Calculations on ZrMoS2 (space group #25) with MACE-MPA-0 (machine-learned potential) yield a cell volume (4 atoms) of 64.00 Å³. With SevenNet-0 (machine-learned potential), we obtain for LaYV2O6 (space group #31) a cell volume V (20 atoms) of 244.8 Å³. Calculations on Ta2Al3 (space group #43) with PET-OMAD-S (machine-learned potential) yield a unit cell volume of 634.6 Å³, a number of atoms in the cell of 40 and a volume per atom of 15.87 Å³. With SevenNet-0 (machine-learned potential), we obtain for TiNb6C2N5 (space group #44) a cell volume V of 307.7 Å³, a number of atoms in the cell of 28 and a volume per atom of 10.99 Å³.